Computed values

| formula | symmetry | method | result |
|---|---|---|---|
| monoclinic SrV3O8 | C2/c, No. 15 | r2SCAN+U | cell volume (Z = 4) 672.5 Å³ |
| orthorhombic Ge3Si7 | Imm2, No. 44 | SevenNet-0 (machine-learned potential) | cell volume 425.6 Å³; number of formula units Z 2; volume per atom 21.28 Å³ |